GaCrSe3 (Pnma, No. 62), at 600 kelvin
functional: r²SCAN
phononic part of the thermal conductivity: 4.7 W m-1 K-1
isotopically pure lattice thermal conductivity: 4.8 W m-1 K-1
phonon thermal conductivity for a grain size of 100 nm: 2.9 W m-1 K-1
phononic thermal diffusivity: 2.8 mm²/s
isochoric volumetric heat capacity: 1.69 MJ/(m³ K)
anharmonic phonon linewidth as a percentage of phonon frequency (weighted by heat capacity): 1.6

amorphous SiO2–CaO–TiO2 (55 mol% SiO2, 37 mol% CaO, 8 mol% TiO2)
functional: r²SCAN
remark: a learned potential made the glass
total dielectric constant (electronic + ionic): 8.455

Ba3Zn2Sc2P2O5 (I4/mmm)
functional: r²SCAN
formation energy: -2.55 eV per atom

TmPd2Si2 (I4/mmm, No. 139)
functional: r²SCAN
vibrational Helmholtz free energy at 50 K: 35 meV atom⁻¹
vibrational Helmholtz free energy at 100 K: 31 meV atom⁻¹
vibrational Helmholtz free energy at 200 K: 13 meV atom⁻¹
vibrational Helmholtz free energy at 298 K: -16 meV atom⁻¹
vibrational Helmholtz free energy at 600 K: -146 meV atom⁻¹
vibrational Helmholtz free energy at 1000 K: -377 meV atom⁻¹

C2/m CuAl(001) on Fm-3m SrF2(111)
functional: r2SCAN+rVV10
minimum atom–atom distance between film and substrate: 1.83 Å
interfacial dipole energy: 1.93 eV

Sc2Rh2O7 (Fd-3m, No. 227)
functional: r²SCAN
3d-projected electron count per Sc site in the occupied bands: 1.1
DOS-weighted average of E − E_F over occupied Sc 3d states: -3.77 eV
4d-projected electron count per Rh site in the occupied bands: 6.9
DOS-weighted average of E − E_F over occupied Rh 4d states: -3.20 eV
2p-projected electron count per O site in the occupied bands: 4.9
DOS-weighted average of E − E_F over occupied O 2p states: -3.76 eV

AgZnIrF6 (P-31c, No. 163), at 300 kelvin
functional: r²SCAN
median heat-carrier MFP: 8.0 nm
median phonon group velocity (heat-carrying modes): 1.5 km s⁻¹
median lifetime of the phonons responsible for heat conduction: 4.8 ps

cobalt(II) hexafluoroarsenate (P-1, No. 2)
functional: r2SCAN+U+rVV10
formation energy: -2.30 eV per atom